Task: estimate the r2SCAN+D4 result for NbI<sub>3</sub>Br [C2/m].
Answer: density 5.12 g/cm³ and energy above competing phases 4 meV/atom

Q: What does PBE give for CsTlSiO<sub>4</sub> [Cc]?
A: The density is 5.28 g/cm³, the energy above competing phases is 45 meV/atom and the cohesive energy is 4.62 eV/atom.

Task: estimate the r2SCAN result for BeSiO3 [C2/c].
Answer: density 2.84 g/cm³, energy above competing phases 67 meV/atom and cohesive energy 6.35 eV/atom

Task: estimate the r2SCAN result for lutetium oxychloride [R-3m].
Answer: density 6.60 g/cm³, energy above competing phases -97 meV/atom and cohesive energy 6.17 eV/atom

Task: estimate the r2SCAN result for lithium orthothiostannate [I-42m].
Answer: density 2.36 g/cm³ and cohesive energy 3.51 eV/atom
When Li4SnS4 (orthorhombic, Pnma) is measured, the density is 2.6 g/cm³ (100 K, X-ray density).

Q: What does PBE give for KSnSb [P63mc]?
A: The density is 4.05 g/cm³, the energy above competing phases is 21 meV/atom and the cohesive energy is 2.57 eV/atom.

Q: What does r2SCAN give for HfWSi [P-62m]?
A: The density is 13.19 g/cm³, the energy above competing phases is 118 meV/atom, the cohesive energy is 6.87 eV/atom and the states at Fermi level is 0.99 per eV per atom.

Q: What does r2SCAN+rVV10 give for cubic perovskite CsYbF<sub>3</sub>?
A: The density is 6.35 g/cm³, the energy above competing phases is -9 meV/atom and the cohesive energy is 4.78 eV/atom.

Task: estimate the r2SCAN result for C15 CaIr2 [Fd-3m].
Answer: density 13.22 g/cm³, mean distance to the nearest neighbour 2.814 Å, lattice constant a 7.527 Å and mean distance from the Ca site to its 16 nearest neighbours 3.155 Å
In experiments on it, a = 7.545 Å (C15).

Q: What does r2SCAN give for Gd<sub>6</sub>C<sub>2</sub>O<sub>5</sub> [R-3m]?
A: The density is 8.68 g/cm³, the energy above competing phases is 25 meV/atom, the cohesive energy is 6.63 eV/atom and the states at Fermi level is 0.03 per eV per atom.

Task: estimate the vdW-DF3-opt2 result for 6H-lead diiodide [P3m1].
Answer: density 6.09 g/cm³ and energy above competing phases -625 meV/atom
In the lab, PbI2 (hexagonal (brucite type), P-3m1) shows a density of 6.16 g/cm³.

Q: What does r2SCAN+rVV10 give for Hg<sub>2</sub>SnF<sub>6</sub> [P-1]?
A: The density is 7.33 g/cm³ and the cohesive energy is 3.30 eV/atom.

Q: What does r2SCAN+rVV10 give for CrSiO2F2 [Cmcm, #63]?
A: The density is 3.29 g/cm³, the energy above competing phases is 88 meV/atom and the cohesive energy is 5.50 eV/atom.

Q: What does PBE give for CaPdPb [P-62m]?
A: The density is 8.16 g/cm³, the energy above competing phases is -38 meV/atom, the cohesive energy is 3.47 eV/atom and the states at Fermi level is 0.50 per eV per atom.

Task: estimate the r2SCAN result for LiPt<sub>2</sub>Si [I4/mmm] (spin polarisation off).
Answer: density 13.61 g/cm³, cohesive energy 5.17 eV/atom and states at Fermi level 0.22 per eV per atom

Q: What does r2SCAN give for InTaF6 [Fm-3m]?
A: The density is 3.31 g/cm³ and the cohesive energy is 5.06 eV/atom.

Q: What does r2SCAN give for Au2O(SeO3)2 [Pba2]?
A: The density is 6.89 g/cm³, the energy above competing phases is 80 meV/atom and the cohesive energy is 3.29 eV/atom.

Task: estimate the r2SCAN+rVV10 result for AgAl<sub>2</sub>PSe<sub>2</sub> [I-4m2].
Answer: density 4.23 g/cm³, energy above competing phases 23 meV/atom and cohesive energy 3.96 eV/atom

Q: What does PBE give for Na2CrF4 [P21/c]?
A: The density is 3.04 g/cm³, the energy above competing phases is 117 meV/atom and the cohesive energy is 4.09 eV/atom.

Q: What does r2SCAN+rVV10 give for Ga<sub>2</sub>UO<sub>6</sub> [Cm]?
A: The density is 7.26 g/cm³ and the cohesive energy is 5.77 eV/atom.

Task: estimate the r2SCAN result for L12 MnNi3 [Pm-3m].
Answer: density 8.59 g/cm³, cohesive energy 4.50 eV/atom and states at Fermi level 0.439 per eV per atom

Task: estimate the r2SCAN result for Bi<sub>6</sub>WO<sub>12</sub> [R-3].
Answer: density 9.19 g/cm³, energy above competing phases 12 meV/atom and cohesive energy 4.47 eV/atom

Task: estimate the r2SCAN+rVV10 result for LiVMoO<sub>6</sub> [R3].
Answer: density 4.28 g/cm³, energy above competing phases 34 meV/atom and cohesive energy 5.62 eV/atom

Task: estimate the r2SCAN+rVV10 result for Li<sub>5</sub>BO<sub>4</sub> [Aea2].
Answer: density 2.31 g/cm³ and cohesive energy 4.79 eV/atom

Q: What does r2SCAN+rVV10 give for Bi4O7 [P-1]?
A: The density is 9.32 g/cm³, the energy above competing phases is -9 meV/atom and the cohesive energy is 4.00 eV/atom.

Task: estimate the r2SCAN result for Y<sub>3</sub>Bi<sub>5</sub>Se<sub>12</sub> [Pm].
Answer: density 6.21 g/cm³, energy above competing phases 23 meV/atom and cohesive energy 3.78 eV/atom

Q: What does r2SCAN+rVV10 give for γ-cesium tin tribromide?
A: The density is 4.33 g/cm³, the energy above competing phases is 1 meV/atom and the cohesive energy is 3.09 eV/atom.

Task: estimate the r2SCAN result for GdCd<sub>2</sub> [P6/mmm].
Answer: density 8.59 g/cm³, energy above competing phases -47 meV/atom, cohesive energy 2.42 eV/atom and states at Fermi level 0.61 per eV per atom

Task: estimate the r2SCAN result for Sc<sub>3</sub>Pt<sub>2</sub>Sn<sub>3</sub> [P6<sub>3</sub>/mcm].
Answer: density 9.01 g/cm³, cohesive energy 4.75 eV/atom and states at Fermi level 0.617 per eV per atom

Task: estimate the r2SCAN result for RbNa<sub>2</sub>CuO<sub>2</sub> [Pnnm].
Answer: density 3.54 g/cm³, energy above competing phases -13 meV/atom and cohesive energy 3.30 eV/atom

Task: estimate the r2SCAN+U result for NiRuSbO<sub>6</sub> [P-42<sub>1</sub>m].
Answer: density 6.44 g/cm³ and states at Fermi level 0.037 per eV per atom

Task: estimate the r2SCAN+rVV10 result for lithium metavanadate [Cmce].
Answer: density 2.64 g/cm³, energy above competing phases 26 meV/atom and cohesive energy 5.55 eV/atom
When LiVO3 (monoclinic, C2/c) is measured, the density is 3.0005 g/cm³.